Computed values

| crystal | functional | remark | out-of-plane electronic dielectric constant of the film |
|---|---|---|---|
| SrHfO₃(010) deposited on Ir(100) | r²SCAN+rVV10 | this method missed its lab check | 4.09 |